First-principles data

Within r2SCAN+rVV10, FeGa₃O₆ (space group #15) is found to have a conventional cell volume of 423.6 Å³ and a number of atoms in the cell of 40. CsAuCuCl3 (space group Ama2) was studied in PET-MAD-S 1.6 (machine-learned potential), where its volume of the unit cell equals 690.6 Å³, its number of formula units Z equals 4 and its volume per atom equals 28.78 Å³. Within GGA-PBEsol, AuGeRh₂ (space group #123) is found to have a volume of the unit cell of 58.56 Å³ and a number of atoms in the cell of 4. Ag2BiPS4 (space group C2/m) was studied in GGA-PBEsol, where its unit cell volume (16 atoms) equals 303.9 Å³. Within GFN1-xTB (tight binding), fluorite-type CoSi2 (space group Fm-3m) is found to have a cell volume of 164.2 Å³, a number of atoms in the cell of 12 and a volume per atom of 13.68 Å³. Within r²SCAN, C₁₈Ga₁₇Nb₃₆P (space group #187) is found to have a conventional cell volume of 1037 Å³ and a number of formula units Z of 1. Within GGA-PBEsol, Ag₃Cu₂In₂Ni (space group #160) is found to have a volume of the unit cell (hexagonal axes, Z = 3) of 373.8 Å³. Within HISS, Cu₃VZn₂ (space group #123) is found to have a volume of the unit cell of 76.29 Å³ and a number of formula units Z of 1. Within MACE-MPA-0+D3(BJ) (machine-learned potential), AsB₂N (space group #115) is found to have a cell volume (Z = 1) of 37.96 Å³. Si₄Ti₃Zr (space group #6) was studied in PET-OMAD-S (machine-learned potential), where its cell volume (8 atoms) equals 122.0 Å³. Within HSE, Ti2WAl (space group P4/mmm) is found to have a unit-cell volume (Z = 1) of 64.19 Å³. Within GGA-PBEsol, Cl₆CsRe (space group #166) is found to have a unit cell volume (hexagonal axes) of 715.2 Å³ and a number of atoms in the cell of 24. Within r²SCAN, BiF₆PbRb (space group #44) is found to have a unit cell volume (Z = 2) of 314.6 Å³. Cd₂Cs₂Li₂Se₃Te (space group #5) was studied in GGA-PBEsol, where its volume of the unit cell (20 atoms) equals 576.5 Å³. Co₂IrPt₂Rh₂ (space group #12) was studied in r²SCAN, where its unit cell volume (Z = 2) equals 191.2 Å³. Fe₂GeSi (space group #4) was studied in GGA-PBEsol, where its unit cell volume equals 91.62 Å³, its number of formula units Z equals 2 and its volume per atom equals 11.45 Å³. Within r²SCAN, AsInTe₃ (space group #160) is found to have a unit cell volume (hexagonal axes, Z = 3) of 464.7 Å³ and a volume per atom of 30.98 Å³. Y6TeO12 (space group R-3) was studied in GGA-PBEsol, where its cell volume V (hexagonal axes, Z = 3) equals 762.4 Å³ and its volume per atom equals 13.38 Å³. Ga₃Ir₄Ni (space group #139) was studied in r²SCAN, where its unit cell volume (16 atoms) equals 216.3 Å³. Ga₄InN₅ (space group #160) was studied in GGA-PBEsol, where its unit cell volume (hexagonal axes) equals 370.3 Å³ and its number of formula units Z equals 3. Within r²SCAN, SeZn is found to have a unit cell volume (Z = 4) of 181.8 Å³. beta-FeB (space group Pnma) was studied in revPBE, where its cell volume V (8 atoms) equals 64.56 Å³. Sc5GeAs2 (space group Pnma) was studied in r2SCAN+rVV10, where its cell volume V equals 636.8 Å³ and its number of formula units Z equals 4. BrCl₃Na₄O₁₂ (space group #146) was studied in r²SCAN, where its volume of the unit cell (hexagonal axes) equals 854.4 Å³ and its number of formula units Z equals 3. B₂CaO₆Ti (space group #167) was studied in HSE, where its unit-cell volume (hexagonal axes) equals 632.4 Å³ and its number of formula units Z equals 6. Within MACE-MPA-0 (machine-learned potential), CaGa2O4 (space group Cmcm) is found to have a unit cell volume (28 atoms) of 301.2 Å³. AcNbO₆Zr (space group #14) was studied in PBE0, where its conventional cell volume (36 atoms) equals 500.4 Å³. Within r²SCAN, LiNbO3-type FeO₃Sc (space group #161) is found to have a volume of the conventional unit cell (hexagonal axes) of 324.6 Å³ and a number of formula units Z of 6. Al₂MgSe₄ (space group #166) was studied in PET-OMat-S+D3(BJ) (machine-learned potential), where its unit cell volume (hexagonal axes, Z = 3) equals 499.9 Å³. Within SevenNet-l3i5 (machine-learned potential), Ru₄Ti₃ (space group #139) is found to have a unit-cell volume (Z = 2) of 206.0 Å³. Within GGA-PBEsol, Cr3Si-type Mo₃Si is found to have a unit cell volume of 114.9 Å³ and a number of formula units Z of 2. Within CHGNet 0.3.0+D3(BJ) (machine-learned potential), Se₂Zr (space group #164) is found to have a conventional cell volume of 75.40 Å³ and a number of formula units Z of 1.